Simulation summary

Ca₂Cu₂Te₃ in R-3m, No. 166
functional: hybrid DFT (HSE06)
theoretical minimum vertical gap between the valence and conduction bands: 2.30 eV
density: 5.27 g/cc